DFT results

We ran GGA-PBEsol on InGaAlSb3 in Imm2 and found that its unit cell volume (12 atoms) is 369.1 Å³.